## Mg3Sb2 [P213], temperature: 300, bands: hse06, carriers: electrons, doping: 19
phonons at Γ and the response to a field (r²SCAN+rVV10) results
εs (AMSET input): 14.9
effective polar-mode energy Epo: 30 meV

## W2MoVSe8 [Pmm2]
rVV10 results
density of states within about 0.4 eV of the Fermi energy: 0.384 states/eV per atom

## LaRu [P6_3/mmc]
HSE06 results
remark: doubtful: it includes the strain energy of another functional's geometry
E_f: -0.28 eV atom⁻¹

## double perovskite La2MgGeO6, lanthanum-on-magnesium antisite (LaMg)
r²SCAN with HSE06 band edges results
number of unpaired electrons in the +1 charge state: 0.00
number of unpaired electrons in the 0 charge state: 1